1. ThPa2Fe (space group Cmcm): DFT (r2SCAN) Vzz(Th) -45.9 ×10²¹ V/m², ηQ(Th) 0.38, magnitude of e²qQ/h at the Th site 3455 MHz, highest ν_NQR(Th) 1009 MHz, Vzz(Fe) -5.72 ×10²¹ V/m², ηQ(Fe) 0.81
2. niobium vanadium telluride NbVTe4 (space group P2/m, #10): r²SCAN+rVV10 Vzz(V) -3.71 ×10²¹ V/m², ηQ(V) 0.32, magnitude of e²qQ/h at the V site 4.67 MHz, highest ν_NQR(V) 0.990 MHz
3. lanthanum gallium germanide La2GaGe2 (space group C2/m, #12): DFT (r2SCAN) Vzz(Ga) -4.73 ×10²¹ V/m², ηQ(Ga) 0.35, magnitude of e²qQ/h at the Ga site 19.5 MHz, highest ν_NQR(Ga) 9.97 MHz
4. C9H19AlN2 (space group Pmmn, #59): r²SCAN+rVV10 Vzz(N) 5.68 ×10²¹ V/m², ηQ(N) 0.10, magnitude of e²qQ/h at the N site 2.81 MHz, highest ν_NQR(N) 2.18 MHz, Vzz(Al) 4.54 ×10²¹ V/m², ηQ(Al) 0.58
5. MoCr3La2Sr2O12 (space group C2/m, #12): r²SCAN+U Vzz(Sr) -1.50 ×10²¹ V/m², ηQ(Sr) 0.13, magnitude of e²qQ/h at the Sr site 11.0 MHz, highest ν_NQR(Sr) 1.84 MHz, Vzz(La) -7.66 ×10²¹ V/m², ηQ(La) 0.23
6. Ca8CuAg2 intermetallic (space group Cm, #8): DFT (r2SCAN) Vzz(Cu) -0.91 ×10²¹ V/m², ηQ(Cu) 0.22, magnitude of e²qQ/h at the Cu site 4.85 MHz, highest ν_NQR(Cu) 2.45 MHz, Vzz(Ag) -5.97 ×10²¹ V/m², ηQ(Ag) 0.64
7. Sc4MnPt5 intermetallic (space group P4/mmm, #123): DFT (r2SCAN) Vzz(Mn) 0.89 ×10²¹ V/m², ηQ(Mn) 0.00, magnitude of e²qQ/h at the Mn site 7.12 MHz, highest ν_NQR(Mn) 2.14 MHz
8. Y2CoIrAl intermetallic (space group Imm2, #44): DFT (r2SCAN) Vzz(Al) 3.27 ×10²¹ V/m², ηQ(Al) 0.77, magnitude of e²qQ/h at the Al site 11.6 MHz, highest ν_NQR(Al) 3.18 MHz
9. Ru5CuAl6 intermetallic (space group Immm, #71): DFT (r2SCAN) Vzz(Cu) -1.77 ×10²¹ V/m², ηQ(Cu) 0.77, magnitude of e²qQ/h at the Cu site 9.42 MHz, highest ν_NQR(Cu) 5.16 MHz
10. PbH2F14As2 (space group P-1, #2): r²SCAN+rVV10 Vzz(H) 3.68 ×10²¹ V/m², ηQ(H) 0.01, magnitude of e²qQ/h at the H site 0.254 MHz, highest ν_NQR(H) 0.191 MHz
11. manganese tungsten oxide MnWO3 (space group R-3, #148): r²SCAN+U Vzz(Mn) 2.74 ×10²¹ V/m², ηQ(Mn) 0.00, magnitude of e²qQ/h at the Mn site 21.8 MHz, highest ν_NQR(Mn) 6.55 MHz, Vzz(W) 34.9 ×10²¹ V/m², ηQ(W) 0.00
12. GaKOS (space group Pmc2_1, #26): DFT (r2SCAN) Vzz(S) -11.1 ×10²¹ V/m², ηQ(S) 0.73, magnitude of e²qQ/h at the S site 18.7 MHz, highest ν_NQR(S) 10.1 MHz
13. manganese tris(metaphosphate) (space group Pccn, #56): r²SCAN+U Vzz(Mn) -6.23 ×10²¹ V/m², ηQ(Mn) 0.15, magnitude of e²qQ/h at the Mn site 49.7 MHz, highest ν_NQR(Mn) 14.9 MHz
14. Ca5ScZn6 intermetallic (space group Cmmm, #65): DFT (r2SCAN) Vzz(Sc) 0.61 ×10²¹ V/m², ηQ(Sc) 0.39, magnitude of e²qQ/h at the Sc site 3.24 MHz, highest ν_NQR(Sc) 0.683 MHz
15. sodium manganese selenide Na3Mn2Se4 (space group C2/c, #15): r²SCAN+rVV10 Vzz(Mn) 3.66 ×10²¹ V/m², ηQ(Mn) 0.29, magnitude of e²qQ/h at the Mn site 29.2 MHz, highest ν_NQR(Mn) 8.61 MHz
16. ThCN (space group C2/m, #12): DFT (r2SCAN) Vzz(Th) 25.1 ×10²¹ V/m², ηQ(Th) 0.09, magnitude of e²qQ/h at the Th site 1891 MHz, highest ν_NQR(Th) 566 MHz, Vzz(C) -6.40 ×10²¹ V/m², ηQ(C) 0.03
17. CaCs2I3Br (space group Immm, #71): r²SCAN+rVV10 Vzz(Cs) -1.39 ×10²¹ V/m², ηQ(Cs) 0.23, magnitude of e²qQ/h at the Cs site 0.115 MHz, highest ν_NQR(Cs) 0.025 MHz, Vzz(Ca) -0.81 ×10²¹ V/m², ηQ(Ca) 0.37
18. LaNiPdSn2 (space group P4/nmm): DFT (r2SCAN) Vzz(La) 3.99 ×10²¹ V/m², ηQ(La) 0.00, magnitude of e²qQ/h at the La site 19.9 MHz, highest ν_NQR(La) 4.26 MHz, Vzz(Pd) -1.41 ×10²¹ V/m², ηQ(Pd) 0.00
19. TiMoZn4 intermetallic (space group F-43m, #216): DFT (r2SCAN) Vzz(Ti) 0.00 ×10²¹ V/m², Vzz(Mo) 0.00 ×10²¹ V/m², Vzz(Zn) 4.68 ×10²¹ V/m², ηQ(Zn) 0.00, magnitude of e²qQ/h at the Zn site 13.8 MHz, highest ν_NQR(Zn) 4.14 MHz
20. V3CoRu2 (space group P4/mmm): DFT (r2SCAN) Vzz(Co) 0.66 ×10²¹ V/m², ηQ(Co) 0.00, magnitude of e²qQ/h at the Co site 6.70 MHz, highest ν_NQR(Co) 1.43 MHz, Vzz(Ru) 0.75 ×10²¹ V/m², ηQ(Ru) 0.00
21. Ca2YMgTe4 (space group P2/m): r²SCAN+rVV10 Vzz(Y) 0.77 ×10²¹ V/m², ηQ(Y) 0.86, Vzz(Mg) 0.24 ×10²¹ V/m², ηQ(Mg) 0.45, magnitude of e²qQ/h at the Mg site 1.17 MHz, highest ν_NQR(Mg) 0.339 MHz
22. TlHS4 (space group P-1, #2): r²SCAN+rVV10 Vzz(Tl) -8.39 ×10²¹ V/m², ηQ(Tl) 0.35, Vzz(H) 1.69 ×10²¹ V/m², ηQ(H) 0.16, magnitude of e²qQ/h at the H site 0.117 MHz, highest ν_NQR(H) 0.092 MHz
23. yttrium magnesium silicide YMg2Si2 (space group P4/mmm, #123): DFT (r2SCAN) Vzz(Y) 0.97 ×10²¹ V/m², ηQ(Y) 0.00, Vzz(Mg) 0.56 ×10²¹ V/m², ηQ(Mg) 0.25, magnitude of e²qQ/h at the Mg site 2.68 MHz, highest ν_NQR(Mg) 0.795 MHz
24. cesium rubidium iron chloride Cs2RbFeCl6 (space group Fm-3m, #225): r²SCAN+U+rVV10 Vzz(Cs) 0.00 ×10²¹ V/m², Vzz(Rb) 0.03 ×10²¹ V/m², ηQ(Rb) 0.00, magnitude of e²qQ/h at the Rb site 0.097 MHz, highest ν_NQR(Rb) 0.048 MHz, Vzz(Fe) 0.00 ×10²¹ V/m²